Within r2SCAN, Ag$_{2}$BeGeO$_{4}$ (space group I$\bar{4}$, #82) is found to have a vibrational free energy at 50 K of 67 meV atom⁻¹, a vibrational free energy at 100 K of 64 meV atom⁻¹, a vibrational free energy at 200 K of 50 meV atom⁻¹, a vibrational free energy at 298 K of 30 meV atom⁻¹, a vibrational free energy at 600 K of -70 meV atom⁻¹ and a vibrational free energy at 1000 K of -256 meV atom⁻¹.

Mo on Sr's site in Sr3MoO6 (space group P21/c) (site 2a at 0 0 0) was studied in r2SCAN with HSE06 band edges (remark: further charges may be stable), where its zero-phonon line for electron capture in charge state +5 equals 2.51 eV, its Franck–Condon relaxation energy on electron trapping by the +5 charge state equals 0.39 eV, its ⟨ħω⟩ (e⁻ capture, initial q = +5) equals 37 meV, its classical barrier for nonradiative electron capture in the +5 charge state equals 2.92 eV, its emission peak energy for radiative electron capture in charge state +5 equals 2.12 eV and its emission FWHM at 300 K for electron capture in charge state +5 equals 0.36 eV.

PtSe (space group R$\bar{3}$m, #166) was studied in rev-vdW-DF2, where its formation energy from the elements equals -0.23 eV per atom.

The (0001) surface of MgAg3In3 (space group R3m) was studied in r2SCAN, where its surface energy per unit area equals 0.50 J m⁻².